DFT results

Crystal  Symmetry  Theory  Result
LiPt6Zn2  P42/mnm  r2SCAN meta-GGA  cell volume (18 atoms) 258.5 Å³
SrAlInSnO6  R3  DFT-LDA  cell volume (hexagonal axes, 30 atoms) 417.7 Å³
SrGeO3  R-3  HSE06 hybrid DFT  cell volume (hexagonal axes) 381.6 Å³; number of atoms in the cell 30
Li4Fe3CoO8  C2/m  PBE+U  cell volume (32 atoms) 291.2 Å³